First-principles data

Cu2CdGeTeS3 [C2] was studied in hybrid DFT (HSE06), where its theoretical least direct gap equals 1.38 eV, its density equals 5.04 g/cm³ and its energy above competing phases equals 27 meV/atom.
Within r2SCAN+U, Ag2CuZnF6 [P2_1/c] is found to have a theoretical least direct gap of 2.16 eV.
Within hybrid DFT (HSE06), SrAg(SeO3)2 [C2/c] is found to have a theoretical least direct gap of 2.28 eV.
Within hybrid DFT (HSE06), TiW2O8 [C2/c] is found to have a theoretical least direct gap of 4.02 eV, a density of 6.92 g/cm³ and an energy above competing phases of 136 meV/atom.
ZrRu2O7 [P2/c] was studied in r2SCAN+rVV10, where its theoretical least direct gap equals 0.23 eV.
Within hybrid DFT (HSE06), MnAmSbO6 [P-31c] is found to have a theoretical least direct gap of 2.41 eV.
Within hybrid DFT (HSE06), RbHg2RuBr8 [P-1] is found to have a theoretical least direct gap of 1.97 eV.
Tl5BiS4 [C2/m] was studied in r2SCAN+rVV10, where its theoretical least direct gap equals 0.79 eV and its theoretical band gap with spin-orbit coupling equals 0.49 eV.
Within hybrid DFT (HSE06), UOBr [R-3m] is found to have a theoretical least direct gap of 0.29 eV.
Within hybrid DFT (HSE06), C12H12MnN10O2 [P2_1/c] is found to have a theoretical least direct gap of 3.17 eV.
AgMgGaSe3 [Cc] was studied in hybrid DFT (HSE06), where its theoretical least direct gap equals 2.14 eV.
LiCrMo2O8 [P-1] was studied in hybrid DFT (HSE06), where its theoretical least direct gap equals 3.97 eV.
Cs3ScS3 [C2/m] was studied in hybrid DFT (HSE06), where its theoretical least direct gap equals 3.57 eV and its theoretical band gap with spin-orbit coupling equals 3.57 eV.
Within r2SCANh, Zn2GeSiP4 [I-4] is found to have a theoretical least direct gap of 2.11 eV, a theoretical band gap with spin-orbit coupling of 1.90 eV, a density of 3.81 g/cm³ and an energy above competing phases of 0 meV/atom.
Li2CdPO3N [Pmn2_1] was studied in hybrid DFT (HSE06), where its theoretical least direct gap equals 3.71 eV, its density equals 4.15 g/cm³ and its energy above competing phases equals 163 meV/atom.
AgBiTeSe [R3m] was studied in HSE06+D3, where its theoretical least direct gap equals 1.48 eV and its density equals 8.53 g/cm³.